Computed values

| formula | symmetry | theory | result |
|---|---|---|---|
| In5C3N | P6_3mc | SOGGA11 | cell volume V 306.1 Å³; number of formula units Z 2 |
| Pt5Au | P4/mmm | hybrid DFT (HSE06) | conventional cell volume 93.27 Å³; number of formula units Z 1 |
| NaLuS2 | R-3m | DFT (PBE) | unit cell volume (hexagonal axes, Z = 3) 264.5 Å³ |
| In2Ga4Se3S3 | Cm | DFT (LDA) | volume of the unit cell (24 atoms) 569.2 Å³ |
| Co2PdSn4 | R-3m | r2SCAN+rVV10 | unit-cell volume (hexagonal axes, 21 atoms) 389.9 Å³ |
| HfTiN2 | I4_1/amd | AM05 | cell volume V 167.2 Å³; number of formula units Z 4; volume per atom 10.45 Å³ |
| CoMoF7 | P-1 | HSE06+D3 | volume of the conventional unit cell 730.6 Å³; number of atoms in the cell 54 |
| HfTiNb8 | Cmmm | DFT (PBEsol) | volume of the unit cell 354.5 Å³; number of formula units Z 2; volume per atom 17.73 Å³ |
| LuRhGe | Pnma | DFT (r2SCAN) | cell volume V (12 atoms) 213.5 Å³ |
| HfTiSiGe | Pm | DFT (PBE) | unit cell volume 133.5 Å³; number of formula units Z 2 |
| beta-NiZn | Pm-3m | MACE-MPA-0 (machine-learned potential) | cell volume V (2 atoms) 24.14 Å³; volume per atom 12.07 Å³ |
| Hf2Ti3MoN6 | Cm | DFT (PBEsol) | conventional cell volume (24 atoms) 243.2 Å³ |
| AuNi2 | Immm | MACE-MPA-0 (machine-learned potential) | cell volume (Z = 2) 79.96 Å³ |
| CaMgLa4Se3S3 | P2/m | DFT (r2SCAN) | unit cell volume 305.8 Å³; number of atoms in the cell 12 |
| Li4Fe4S4TeSe3 | P3m1 | SevenNet-0 (machine-learned potential) | volume of the unit cell 328.2 Å³; number of formula units Z 1 |
| Mg7In | Fm-3m | DFT (PBEsol) | volume of the conventional unit cell 719.7 Å³; number of atoms in the cell 32 |